DFT results

## V5CoIr4 (space group P4/mmm), Mössbauer hyperfine parameters of 193Ir
r²SCAN results
mean isomer shift against Ir metal: 1.31 mm/s

## TlAgF4 (space group Cmmm)
r²SCAN results
field gradient Vzz (Tl): 24.6 ×10²¹ V/m²
field gradient's asymmetry (Tl): 0.82
field gradient Vzz (Ag): -0.82 ×10²¹ V/m²
field gradient's asymmetry (Ag): 0.64

## Li2SiTeSe2 (space group Cmc21), (100) facet, against: water
band alignment (HSE06, as a correction to r2SCAN+rVV10) results
margin for making hydrogen at pH 7 by HSE06: 0.96 eV
margin for making oxygen at pH 7 by HSE06: 0.65 eV
limiting margin for splitting neutral water by HSE06 at the most stable face: 0.65 eV

## AgCrTiS4 (space group Cm)
r²SCAN results
electron density of states mass: 1.4 m_e
effective density of conduction states at 300 K: 4.3e+19 per cm³
distance to the next conduction band of its spin: 0.07 eV
hole mass: 0.76 m_e
hole density of states mass: 2.0 m_e
effective density of valence states at 300 K: 6.9e+19 per cm³